Simulation summary

La4Se5S (space group P-1)
functional: PET-MAD-S 1.6 (machine-learned potential)
lowest optical phonon at the zone centre (negative if imaginary): 58.02 cm⁻¹

Ni2Ru (space group C2/m)
functional: DFT (r2SCAN)
density: 10.41 g/cm³
energy above competing phases: 107 meV/atom
cohesive energy: 5.09 eV/atom
states at Fermi level: 1.10 per eV per atom

hexagonal cadmium(II) telluride, Tb dopant on a Cd site
functional: r2SCAN+rVV10 with HSE06 band edges
remark: 4f levels left out
transition level above valence band (+1/0): 1.60 eV
transition level below conduction band (+1/0): 0.02 eV

PtTe5 (space group P2/m)
functional: r2SCAN+rVV10
shear modulus: 25.5 GPa
Young's modulus: 63.8 GPa
Poisson ratio: 0.25
density: 7.91 g/cm³
hydrostatic bulk modulus: 38.2 GPa
universal anisotropy index: 1.6

SrAcAlS4 (space group P2_1/m)
functional: hybrid DFT (HSE06)
theoretical band gap: 2.9 eV

YRhIr2B (space group P4/mmm)
functional: DFT (r2SCAN)
formation energy: -0.8 eV per atom

SrCu2Si (space group Cmcm)
functional: DFT (r2SCAN)
interband ε2 (0.5 eV): 44
interband ε2 (0.75 eV): 21
interband ε2 (1 eV): 14
interband ε2 (1.25 eV): 12
interband ε2 (1.5 eV): 13
interband ε2 (2 eV): 12

Hg4Zn2S3Se3 (space group P3m1), -0.75% biaxial strain in the (0001) plane
functional: hybrid DFT (HSE06)
volume: 25 Å³ per atom